| Formula | Space group | Method | mh* (harmonic average over directions) [m0] |
|---|---|---|---|
| ordered GeS0.5Te0.5 | #160 | PBE+rVV10L | 0.213 |